{"compound": "InS", "space_group": "#194", "method": "HSE06", "calculated band gap [eV]": 1.70, "expt.": "InS (orthorhombic, Pnnm): band gap 1.9 eV"}
{"compound": "YRu2B2", "space_group": "I4/mmm", "method": "r2SCAN", "formation energy [eV per atom]": -0.57}
{"compound": "RuAlC", "space_group": "#11", "method": "RPA@r2SCAN", "formation energy [eV per atom]": 0.38}
{"compound": "La₅Zn₂Sn", "space_group": "#140", "method": "PBEsol", "density of states within about 0.4 eV of the Fermi level [states/eV per atom]": 1.252}
{"compound": "HfZrPd", "space_group": "#123", "method": "r2SCAN", "electrons per atom (filled shells, Hf 5d)": 3.0, "band centre from the Fermi level (filled shells, Hf 5d) [eV]": -1.86, "electrons per atom (filled shells, Zr 4d)": 3.1, "band centre from the Fermi level (filled shells, Zr 4d) [eV]": -1.74, "electrons per atom (filled shells, Pd 4d)": 9.2, "band centre from the Fermi level (filled shells, Pd 4d) [eV]": -3.87}
{"compound": "Tl₆AtBr₅", "space_group": "#12", "method": "r2SCAN+rVV10", "energy above hull [meV/atom]": 36, "density [g/cm³]": 6.85, "formation energy with spin-orbit coupling [eV/atom]": -0.763}
{"compound": "La₂Mg₄RuCu", "space_group": "#38", "method": "r2SCAN", "volume [Å³ per atom]": 23.4}
{"compound": "CaMgAgZn", "space_group": "#216", "method": "r2SCAN", "interband ε2 (0.5 eV)": 93, "interband ε2 (0.75 eV)": 75, "interband ε2 (1 eV)": 30, "interband ε2 (1.25 eV)": 14, "interband ε2 (1.5 eV)": 8.5, "interband ε2 (2 eV)": 4.5}